Crystal, Symmetry, System, Functional, Remark, Mixing energy per atom (ΔE_mix) [meV/atom], Ω (regular solution model) [eV per shared site], Crystal density [g/cm^3], (V − V_Vegard)/V_Vegard [%]
Ta₀.₇₅Hf₀.₂₅B₂, "P6/mmm, No. 191", random solid solution, r²SCAN, -, -4.2, -0.067, 12.05, -0.2
Cd0.875Pd0.125Se, P63mc, random alloy, r2SCAN+rVV10, "The cell didn't keep the structure that is given, since its atoms moved up to 1.1 Å from their sites and it was strained by 9%, so its values are those of a distorted form", 48.8, 0.892, 5.91, -1.5
ZrZnV, Fd-3m, random alloy, r²SCAN, -, 15.8, 0.095, 6.78, 0.0
CuAl₀.₅In₀.₅S₂, "I4̄2d, No. 122", random solid solution, r²SCAN, -, 9.8, 0.156, 4.17, 0.0
ScNb0.9Ta0.1O4, P2/c, random alloy, r²SCAN, -, 0.0, -0.001, 5.01, 0.0
La₀.₃₇₅Sc₀.₆₂₅VO₄, "I4₁/amd, No. 141", random solid solution, r²SCAN, -, 35.3, 0.903, 4.15, 0.4